Calculated properties

Task: estimate the PET-OMat-S (machine-learned potential) result for tetragonal Zr$_{3}$Si$_{2}$ (space group P4/mbm).
Answer: conventional cell volume 187.4 Å³, number of atoms in the cell 10 and volume per atom 18.74 Å³

Task: estimate the PBE result for tetragonal Co$_{4}$Hf$_{4}$Si$_{7}$ (space group I4/mmm).
Answer: conventional cell volume 833.4 Å³, number of atoms in the cell 60 and volume per atom 13.89 Å³

Task: estimate the PET-OMAD-S (machine-learned potential) result for cubic Ta$_{3}$Cu (space group Pm$\bar{3}$n).
Answer: conventional cell volume (Z = 2) 130.4 Å³

Q: What does PBEsol give for rhombohedral Zr$_{2}$WMo$_{3}$ (space group R$\bar{3}$m)?
A: The conventional cell volume (hexagonal axes) is 321.7 Å³ and the number of formula units Z is 3.

Q: What does TM give for tetragonal Au$_{2}$AgZn (space group P4/mmm)?
A: The conventional cell volume (4 atoms) is 64.40 Å³.

Task: estimate the PBEsol result for tetragonal Rb$_{2}$CrF$_{4}$ (space group I4/mmm).
Answer: conventional cell volume (14 atoms) 241.0 Å³

Task: estimate the PBEsol result for monoclinic Cs$_{2}$UO$_{2}$Cl$_{4}$ (space group C2/m).
Answer: conventional cell volume (18 atoms) 515.5 Å³

Q: What does EAM (force field) give for tetragonal TiPd$_{7}$ (space group I4/mmm)?
A: The conventional cell volume (16 atoms) is 243.4 Å³.

Task: estimate the r²SCAN+rVV10 result for orthorhombic Ba$_{3}$MgTl (space group Pmc2$_{1}$).
Answer: conventional cell volume (Z = 2) 456.0 Å³ and volume per atom 45.60 Å³

Task: estimate the LAK result for trigonal CaSn$_{2}$ (space group P$\bar{3}$m1).
Answer: conventional cell volume 96.13 Å³ and number of atoms in the cell 3

Q: What does r²SCAN+D3(BJ) give for InP?
A: The conventional cell volume is 203.0 Å³ and the number of formula units Z is 4.

Task: estimate the LDA result for trigonal SnZr$_{2}$CGe$_{2}$ (space group P3m1).
Answer: conventional cell volume 123.0 Å³, number of atoms in the cell 6 and volume per atom 20.50 Å³

Task: estimate the rVV10 result for triclinic CH$_{8}$N$_{4}$O$_{4}$S (space group P$\bar{1}$).
Answer: conventional cell volume 318.8 Å³ and number of atoms in the cell 36

Q: What does LDA give for cubic Sc$_{3}$WO (space group Pm$\bar{3}$m)?
A: The conventional cell volume is 77.86 Å³ and the number of formula units Z is 1.

Q: What does PET-OMAD-S (machine-learned potential) give for rhombohedral InGa$_{5}$Al$_{2}$P$_{8}$ (space group R3m)?
A: The conventional cell volume (hexagonal axes) is 1000 Å³, the number of formula units Z is 3 and the volume per atom is 20.84 Å³.

Q: What does PBEsol give for orthorhombic TiTa$_{2}$Pt (space group Ama2)?
A: The conventional cell volume (16 atoms) is 262.6 Å³.

Task: estimate the EAM (force field) result for monoclinic Fe$_{2}$Pt$_{3}$Ni$_{2}$ (space group C2/m).
Answer: conventional cell volume 171.8 Å³ and number of formula units Z 2

Q: What does PET-MAD-S 1.6 (machine-learned potential) give for tetragonal Mg$_{4}$SSe$_{2}$Te (space group I$\bar{4}$2m)?
A: The conventional cell volume is 432.5 Å³ and the number of formula units Z is 2.

Q: What does PBE give for hexagonal WSi$_{2}$?
A: The conventional cell volume (Z = 3) is 122.9 Å³.

Task: estimate the SevenNet-0+D3(BJ) (machine-learned potential) result for monoclinic CuSe$_{2}$O$_{5}$ (space group C2/c) (remark: not the ground state).
Answer: conventional cell volume (Z = 4) 431.7 Å³

Task: estimate the RPBE result for CaC$_{2}$-II.
Answer: conventional cell volume (12 atoms) 205.2 Å³

Task: estimate the PBE+D3(BJ) result for KI (space group Fm-3m).
Answer: conventional cell volume (8 atoms) 341.7 Å³

Q: What does HSE12 give for monoclinic W$_{2}$Co$_{3}$Pt$_{4}$ (space group C2/m) (remark: doubtful)?
A: The conventional cell volume (18 atoms) is 254.7 Å³.

Q: What does r²SCAN+rVV10 give for orthorhombic PbTiO$_{4}$ (space group Pca2$_{1}$)?
A: The conventional cell volume is 831.6 Å³, the number of formula units Z is 12 and the volume per atom is 11.55 Å³.

Task: estimate the r²SCAN+SOC result for LiCu2VS3Se (space group Cm).
Answer: conventional cell volume 350.6 Å³, number of formula units Z 2 and volume per atom 21.91 Å³

Q: What does r2SCAN give for HfTa2Nb5 (space group R-3m)?
A: The conventional cell volume (hexagonal axes, 24 atoms) is 443.3 Å³.

Task: estimate the PET-OMAD-S (machine-learned potential) result for rhombohedral Rb$_{3}$KIn$_{4}$As$_{4}$H$_{4}$ (space group R3m).
Answer: conventional cell volume (hexagonal axes) 1225 Å³, number of formula units Z 3 and volume per atom 25.53 Å³

Q: What does HSE06 give for trigonal InPbSb (space group P3m1)?
A: The conventional cell volume is 93.57 Å³ and the number of formula units Z is 1.

Q: What does PBE give for calcite-type CdCO$_{3}$?
A: The conventional cell volume (hexagonal axes) is 361.8 Å³ and the number of formula units Z is 6.

Q: What does WC give for tetragonal BaLaAgO$_{4}$ (space group I4mm)?
A: The conventional cell volume (Z = 2) is 214.6 Å³.

Q: What does EAM (force field) give for tetragonal W$_{3}$Mo$_{3}$Al$_{2}$ (space group P$\bar{4}$m2) (remark: doubtful: it relaxed to a cell whose proportions differ from the given one's by over 8%)?
A: The conventional cell volume is 129.6 Å³ and the number of formula units Z is 1.

Task: estimate the r²SCAN+U result for TbFe₃(BO₃)₄ (space group R32).
Answer: conventional cell volume (hexagonal axes, 60 atoms) 600.0 Å³